According to DFT-r2SCAN, Na2(BH4)(NH2) (Pmma) has a cell volume V (20 atoms) of 201.6 Å³.